DFT results

rhombohedral Te₂Se (#160) / HSE06+D3 / magnetic moment 0.00 μB per formula unit
tetragonal Ni₂SeO₄ (#91) / PBE+U / magnetic moment 0.00 μB per formula unit
Dy6Al2O (Fm-3m) / PBEsol (remark: another spin order may be lower) / magnetic moment 28.41 μB per formula unit
cubic GaMn₃ (#221) / MVS (remark: other calculations of this phase find no net moment) / magnetic moment 10.32 μB per formula unit
CuB2O4 (P42/mnm) / r2SCAN+U / magnetic moment 0.00 μB per formula unit
K2SnBi (Pbcm) / r2SCAN / magnetic moment 0.00 μB per formula unit
AuCd-type PtMo / r2SCAN+rVV10 / magnetic moment 0.00 μB per formula unit
HfFeIr2Co2Ga2 (P-4m2) / HISS (remark: another spin order may be lower) / magnetic moment 6.0 μB per formula unit